Simulation summary

PET-MAD-S 1.6 (machine-learned potential) run on KCu3S2 (C2/m) finished: conventional cell volume (Z = 4) = 427.5 Å³, volume per atom = 17.81 Å³
GGA-PBEsol run on InAl3P2As2 (Pmm2) finished: conventional cell volume = 182.6 Å³, number of atoms in the cell = 8
HISS run on VNi5 (Cmmm) finished: conventional cell volume = 126.2 Å³, number of formula units Z = 2
HSE run on Cs2La2(SeO3)(TeO3)I4 (Pm) finished: conventional cell volume (16 atoms) = 532.8 Å³, volume per atom = 33.30 Å³
r²SCAN run on Sc2GeN2 (P4/nmm) finished: conventional cell volume (10 atoms) = 137.4 Å³
r²SCAN run on CoPt2Ni (P4/mmm) finished: conventional cell volume (Z = 1) = 53.17 Å³
r²SCAN run on Zr6CCl14 (Cmce) finished: conventional cell volume = 2091 Å³, number of formula units Z = 4
BLYP run on ZnIn2Te4 (I-4) finished: conventional cell volume = 538.4 Å³, number of formula units Z = 2